Simulation summary

| Formula | Space group | Theory | Result |
|---|---|---|---|
| HgPbSe₂ | P-4m2 | DFT (LDA) | unit-cell volume (Z = 1) 129.7 Å³ |
| Ni2AgCuAl4 | Pmm2 | DFT (PBEsol) | unit cell volume (Z = 1) 106.9 Å³ |
| Zr4GeCdC2 | P-6m2 | DFT (r2SCAN) | unit cell volume 139.9 Å³; number of atoms in the cell 8 |
| CuNi2Cl7 | P2/c | DFT (r2SCAN) | conventional cell volume 501.4 Å³; number of formula units Z 2; volume per atom 25.07 Å³ |
| Pb3Zr2HfO9 | Pm | DFT (PBEsol) | unit-cell volume (Z = 1) 215.0 Å³ |
| Re₃MoO₁₂ | P4/mmm | DFT (PBEsol) | cell volume V 211.4 Å³; number of formula units Z 1 |
| LiPuSnCl₆ | P-31c | r²SCAN+U | volume of the conventional unit cell 492.7 Å³; number of atoms in the cell 18 |
| Cd₂SeTe | P4/mmm | DFT (LDA) | unit cell volume 96.22 Å³; number of formula units Z 1 |
| LiI | Fm-3m | DFT (r2SCAN) | unit cell volume 218.0 Å³; number of formula units Z 4; volume per atom 27.25 Å³ |
| SrCu₂O₂ | I4₁/amd | r²SCAN+D4 | unit-cell volume 288.4 Å³; number of formula units Z 4; volume per atom 14.42 Å³ |
| CSe₂ | Pa-3 | rVV10 | unit cell volume (Z = 4) 347.3 Å³ |
| SrCa2AuN | P4/mmm | LAK | volume of the conventional unit cell 123.9 Å³; number of formula units Z 1 |